{"formula": "RbAl(SO4)2", "sg": "P-3m1", "case": "holes", "xc": "HSE06+SOC", "(PF/τ)_max (300 K) [×10¹⁰ W/(m K² s)]": 33, "(PF/τ)_max (600 K) [×10¹⁰ W/(m K² s)]": 41, "(PF/τ)_max (900 K) [×10¹⁰ W/(m K² s)]": 40}
{"formula": "BaSr₂Bi₂", "sg": "P3̄m1, no. 164", "case": "conduction electrons", "xc": "HSE06+SOC", "maximum PF/τ at 300 K with a Seebeck coefficient of at least 100 μV/K in magnitude [×10¹⁰ W/(m K² s)]": 8.8}
{"formula": "ordered Ba₁.₅Sr₁.₅SbN", "sg": "P6₃/mmc, no. 194", "case": "conduction electrons", "xc": "r²SCAN+SOC", "remark": "The undoped crystal's own electrons and holes change the coefficient by 10 μV/K or more up to 10¹⁸ per cm³ at 900 K, and the second set's often at heavier doping and lower temperature too. Those values hang on the gap, and on giving electrons and holes the same relaxation time. r2SCAN usually makes a gap too narrow. HSE06 gives these bands a gap of 1.25 eV", "maximum PF/τ at 300 K with a Seebeck coefficient of at least 100 μV/K in magnitude [×10¹⁰ W/(m K² s)]": 7.0}
{"formula": "bismuth(III) telluride", "sg": "P3̄m1, no. 164", "case": "conduction electrons", "xc": "HSE06+SOC", "(PF/τ)_max (300 K) [×10¹⁰ W/(m K² s)]": 4.5, "(PF/τ)_max (600 K) [×10¹⁰ W/(m K² s)]": 7.0, "(PF/τ)_max (900 K) [×10¹⁰ W/(m K² s)]": 7.6}
{"formula": "Ti₃TeO₈", "sg": "P1, no. 1", "case": "free holes", "xc": "HSE06+SOC", "remark": "The holes are so heavy that they may hop rather than move in bands, which the calculation assumes", "(PF/τ)_max (300 K) [×10¹⁰ W/(m K² s)]": 9.2, "(PF/τ)_max (600 K) [×10¹⁰ W/(m K² s)]": 9.1, "(PF/τ)_max (900 K) [×10¹⁰ W/(m K² s)]": 7.6}
{"formula": "Na₂PdH₄", "sg": "I4/mmm, no. 139", "case": "conduction electrons", "xc": "r²SCAN+SOC", "(PF/τ)_max (300 K) [×10¹⁰ W/(m K² s)]": 7.1, "(PF/τ)_max (600 K) [×10¹⁰ W/(m K² s)]": 23, "(PF/τ)_max (900 K) [×10¹⁰ W/(m K² s)]": 44}
{"formula": "BaAg₂SiSe₄", "sg": "I222, no. 23", "case": "free holes", "xc": "r²SCAN+SOC", "remark": "The undoped crystal's own electrons and holes change the coefficient by 10 μV/K or more up to 10¹⁸ per cm³ at 900 K, and the second set's often at heavier doping and lower temperature too. Those values hang on the gap, and on giving electrons and holes the same relaxation time. r2SCAN usually makes a gap too narrow. HSE06 gives these bands a gap of 1.23 eV", "(PF/τ)_max (300 K) [×10¹⁰ W/(m K² s)]": 2.6, "(PF/τ)_max (600 K) [×10¹⁰ W/(m K² s)]": 7.0, "(PF/τ)_max (900 K) [×10¹⁰ W/(m K² s)]": 13}
{"formula": "Ca₂Ag₃AsO₆", "sg": "C2/m, no. 12", "case": "free holes", "xc": "r²SCAN+SOC", "maximum PF/τ at 300 K with a Seebeck coefficient of at least 100 μV/K in magnitude [×10¹⁰ W/(m K² s)]": 12}
{"formula": "Bi2Te3-type In2Te3", "sg": "R-3m", "case": "holes", "xc": "r²SCAN+SOC", "remark": "The undoped crystal's own electrons and holes change the coefficient by 10 μV/K or more up to 10²¹ per cm³ at 300 K, up to 10²¹ at 600 K and up to 10²¹ at 900 K, and the second set's often at heavier doping and lower temperature too. Those values hang on the overlap, and on giving electrons and holes the same relaxation time. r2SCAN can close a real gap. HSE06 gives these bands no gap", "(PF/τ)_max (300 K) [×10¹⁰ W/(m K² s)]": 0.20, "(PF/τ)_max (600 K) [×10¹⁰ W/(m K² s)]": 0.32}
{"formula": "α-NaFeO2-type SrHfN₂", "case": "free holes", "xc": "r²SCAN+SOC", "remark": "The undoped crystal's own electrons and holes change the coefficient by 10 μV/K or more up to 10¹⁸ per cm³ at 600 K and up to 10¹⁹ at 900 K, and the second set's often at heavier doping and lower temperature too. Those values, of which some even have their sign reversed, hang on the gap, and on giving electrons and holes the same relaxation time. r2SCAN usually makes a gap too narrow. HSE06 gives these bands a gap of 1.13 eV", "maximum PF/τ at 300 K with a Seebeck coefficient of at least 100 μV/K in magnitude [×10¹⁰ W/(m K² s)]": 5.4, "maximum PF/τ at 600 K with a Seebeck coefficient of at least 100 μV/K in magnitude [×10¹⁰ W/(m K² s)]": 28}
{"formula": "KHC₃O₂", "sg": "P2₁/c, no. 14", "case": "conduction electrons", "xc": "r²SCAN+SOC", "remark": "The electrons are so heavy that they may hop rather than move in bands, which the calculation assumes", "(PF/τ)_max (300 K) [×10¹⁰ W/(m K² s)]": 5.5, "(PF/τ)_max (600 K) [×10¹⁰ W/(m K² s)]": 4.3, "(PF/τ)_max (900 K) [×10¹⁰ W/(m K² s)]": 3.2}
{"formula": "MgGa₂SnN₄", "sg": "I4̄2m, no. 121", "case": "conduction electrons", "xc": "r²SCAN+SOC", "(PF/τ)_max (300 K) [×10¹⁰ W/(m K² s)]": 1.6, "(PF/τ)_max (600 K) [×10¹⁰ W/(m K² s)]": 4.4, "(PF/τ)_max (900 K) [×10¹⁰ W/(m K² s)]": 7.9}
{"formula": "SrYAgSeS₂", "sg": "Cmcm, no. 63", "case": "free holes", "xc": "HSE06+SOC", "maximum PF/τ at 300 K with a Seebeck coefficient of at least 100 μV/K in magnitude [×10¹⁰ W/(m K² s)]": 7.8}
{"formula": "ordered Sc₂Se₀.₅S₂.₅", "sg": "C2/m, no. 12", "case": "conduction electrons", "xc": "HSE06+SOC", "(PF/τ)_max (300 K) [×10¹⁰ W/(m K² s)]": 7.4, "(PF/τ)_max (600 K) [×10¹⁰ W/(m K² s)]": 14, "(PF/τ)_max (900 K) [×10¹⁰ W/(m K² s)]": 20}
{"formula": "AgIn₂SbTe₂", "sg": "Cmc2₁, no. 36", "case": "conduction electrons", "xc": "r²SCAN+SOC", "remark": "The undoped crystal's own electrons and holes change the coefficient by 10 μV/K or more up to 10¹⁸ per cm³ at 600 K and up to 10¹⁹ at 900 K, and the second set's often at heavier doping and lower temperature too. Those values hang on the gap, and on giving electrons and holes the same relaxation time. r2SCAN usually makes a gap too narrow. HSE06 gives these bands a gap of 0.35 eV", "(PF/τ)_max (300 K) [×10¹⁰ W/(m K² s)]": 13, "(PF/τ)_max (600 K) [×10¹⁰ W/(m K² s)]": 35, "(PF/τ)_max (900 K) [×10¹⁰ W/(m K² s)]": 50}
{"formula": "Ca₂NbN₃", "sg": "C2/c, no. 15", "case": "conduction electrons", "xc": "r²SCAN+SOC", "(PF/τ)_max (300 K) [×10¹⁰ W/(m K² s)]": 7.0, "(PF/τ)_max (600 K) [×10¹⁰ W/(m K² s)]": 19, "(PF/τ)_max (900 K) [×10¹⁰ W/(m K² s)]": 34}
{"formula": "A-lanthanum(III) oxide", "case": "conduction electrons", "xc": "HSE06+SOC", "(PF/τ)_max (300 K) [×10¹⁰ W/(m K² s)]": 21, "(PF/τ)_max (600 K) [×10¹⁰ W/(m K² s)]": 46, "(PF/τ)_max (900 K) [×10¹⁰ W/(m K² s)]": 65}
{"formula": "BaAgScS₃", "sg": "P2₁/m, no. 11", "case": "free holes", "xc": "HSE06+SOC", "(PF/τ)_max (300 K) [×10¹⁰ W/(m K² s)]": 5.7, "(PF/τ)_max (600 K) [×10¹⁰ W/(m K² s)]": 13, "(PF/τ)_max (900 K) [×10¹⁰ W/(m K² s)]": 18}
{"formula": "scandium iodate", "sg": "R3̄, no. 148", "case": "conduction electrons", "xc": "r²SCAN+SOC", "(PF/τ)_max (300 K) [×10¹⁰ W/(m K² s)]": 15, "(PF/τ)_max (600 K) [×10¹⁰ W/(m K² s)]": 15, "(PF/τ)_max (900 K) [×10¹⁰ W/(m K² s)]": 15}
{"formula": "NdCuW₂O₈", "sg": "P1̄, no. 2", "case": "free holes", "xc": "HSE06 hybrid DFT", "(PF/τ)_max (300 K) [×10¹⁰ W/(m K² s)]": 7.5, "(PF/τ)_max (600 K) [×10¹⁰ W/(m K² s)]": 12, "(PF/τ)_max (900 K) [×10¹⁰ W/(m K² s)]": 12}
{"formula": "Ag₂CdO₄", "sg": "I4₁/a, no. 88", "case": "free holes", "xc": "r²SCAN+SOC", "remark": "The undoped crystal's own electrons and holes change the coefficient by 10 μV/K or more up to 10¹⁹ per cm³ at 900 K, and the second set's often at heavier doping and lower temperature too. Those values, of which some even have their sign reversed, hang on the gap, and on giving electrons and holes the same relaxation time. r2SCAN usually makes a gap too narrow. HSE06 gives these bands a gap of 2.15 eV; The holes are so heavy that they may hop rather than move in bands, which the calculation assumes", "(PF/τ)_max (300 K) [×10¹⁰ W/(m K² s)]": 22, "(PF/τ)_max (600 K) [×10¹⁰ W/(m K² s)]": 26, "(PF/τ)_max (900 K) [×10¹⁰ W/(m K² s)]": 28}
{"formula": "K₃SiTe₃", "sg": "C2/m, no. 12", "case": "conduction electrons", "xc": "r²SCAN+SOC", "(PF/τ)_max (300 K) [×10¹⁰ W/(m K² s)]": 6.2, "(PF/τ)_max (600 K) [×10¹⁰ W/(m K² s)]": 15, "(PF/τ)_max (900 K) [×10¹⁰ W/(m K² s)]": 20}
{"formula": "AgAuGa2Te4", "sg": "I-4", "case": "electrons", "xc": "r²SCAN+SOC", "remark": "The undoped crystal's own electrons and holes change the coefficient by 10 μV/K or more up to 10¹⁸ per cm³ at 600 K and up to 10¹⁸ at 900 K, and the second set's often at heavier doping and lower temperature too. Those values hang on the gap, and on giving electrons and holes the same relaxation time. r2SCAN usually makes a gap too narrow. HSE06 gives these bands a gap of 0.58 eV", "(PF/τ)_max (300 K) [×10¹⁰ W/(m K² s)]": 0.60, "(PF/τ)_max (600 K) [×10¹⁰ W/(m K² s)]": 3.8, "(PF/τ)_max (900 K) [×10¹⁰ W/(m K² s)]": 12}
{"formula": "chalcopyrite ZGP", "case": "conduction electrons", "xc": "r²SCAN+SOC", "maximum PF/τ at 300 K with a Seebeck coefficient of at least 100 μV/K in magnitude [×10¹⁰ W/(m K² s)]": 13}
{"formula": "Ga2Te3", "sg": "Cc", "case": "electrons", "xc": "r²SCAN+SOC", "remark": "The undoped crystal's own electrons and holes change the coefficient by 10 μV/K or more up to 10¹⁸ per cm³ at 900 K, and the second set's often at heavier doping and lower temperature too. Those values hang on the gap, and on giving electrons and holes the same relaxation time. r2SCAN usually makes a gap too narrow. HSE06 gives these bands a gap of 1.15 eV", "(PF/τ)_max (300 K) [×10¹⁰ W/(m K² s)]": 13, "(PF/τ)_max (600 K) [×10¹⁰ W/(m K² s)]": 42, "(PF/τ)_max (900 K) [×10¹⁰ W/(m K² s)]": 73}
{"formula": "Ca2Hf3O8", "sg": "C2/m", "case": "electrons", "xc": "r²SCAN+SOC", "maximum PF/τ at 300 K with a Seebeck coefficient of at least 100 μV/K in magnitude [×10¹⁰ W/(m K² s)]": 5.1, "maximum PF/τ at 600 K with a Seebeck coefficient of at least 100 μV/K in magnitude [×10¹⁰ W/(m K² s)]": 20}
{"formula": "Tl₃SbS₄", "sg": "P1̄, no. 2", "case": "free holes", "xc": "r²SCAN+SOC", "(PF/τ)_max (300 K) [×10¹⁰ W/(m K² s)]": 12, "(PF/τ)_max (600 K) [×10¹⁰ W/(m K² s)]": 20, "(PF/τ)_max (900 K) [×10¹⁰ W/(m K² s)]": 24}
{"formula": "wurtzite cadmium(II) sulfide", "case": "free holes", "xc": "r²SCAN+SOC", "(PF/τ)_max (300 K) [×10¹⁰ W/(m K² s)]": 11, "(PF/τ)_max (600 K) [×10¹⁰ W/(m K² s)]": 34, "(PF/τ)_max (900 K) [×10¹⁰ W/(m K² s)]": 58}
{"formula": "Cd4BeSe5", "sg": "I-4", "case": "electrons", "xc": "HSE06+SOC", "(PF/τ)_max (300 K) [×10¹⁰ W/(m K² s)]": 1.5, "(PF/τ)_max (600 K) [×10¹⁰ W/(m K² s)]": 4.0, "(PF/τ)_max (900 K) [×10¹⁰ W/(m K² s)]": 7.2}
{"formula": "LiLaO₂", "sg": "P2₁/c, no. 14", "case": "conduction electrons", "xc": "r²SCAN+SOC", "(PF/τ)_max (300 K) [×10¹⁰ W/(m K² s)]": 9.2, "(PF/τ)_max (600 K) [×10¹⁰ W/(m K² s)]": 26, "(PF/τ)_max (900 K) [×10¹⁰ W/(m K² s)]": 36}
{"formula": "CdGaSbSe", "sg": "R3m, no. 160", "case": "conduction electrons", "xc": "HSE06+SOC", "(PF/τ)_max (300 K) [×10¹⁰ W/(m K² s)]": 1.0, "(PF/τ)_max (600 K) [×10¹⁰ W/(m K² s)]": 4.0, "(PF/τ)_max (900 K) [×10¹⁰ W/(m K² s)]": 14}
{"formula": "calcium hexafluoroarsenate", "sg": "P4̄m2, no. 115", "case": "conduction electrons", "xc": "r²SCAN+SOC", "(PF/τ)_max (300 K) [×10¹⁰ W/(m K² s)]": 3.7, "(PF/τ)_max (600 K) [×10¹⁰ W/(m K² s)]": 10, "(PF/τ)_max (900 K) [×10¹⁰ W/(m K² s)]": 17}